AgBiZnO4 (Imma), holes by r²SCAN + spin-orbit coupling (remark: The undoped crystal's own electrons and holes change the coefficient by 10 μV/K or more up to 10²¹ per cm³ at 300 K, up to 10²¹ at 600 K and up to 10²¹ at 900 K, and the second set's often at heavier doping and lower temperature too. Those values, of which some even have their sign reversed, hang on the overlap, and on giving electrons and holes the same relaxation time. r2SCAN can close a real gap. HSE06 gives these bands a gap of 0.37 eV; The holes are so heavy that they may hop rather than move in bands, which the calculation assumes) => Seebeck coefficient at 600 K and a carrier concentration of 1e+18 cm⁻³ -59 μV K⁻¹, Seebeck coefficient at 600 K and a carrier concentration of 1e+19 cm⁻³ -58 μV K⁻¹, Seebeck coefficient at 600 K and a carrier concentration of 1e+20 cm⁻³ -53 μV K⁻¹, Seebeck coefficient at 600 K and a carrier concentration of 1e+21 cm⁻³ 14 μV K⁻¹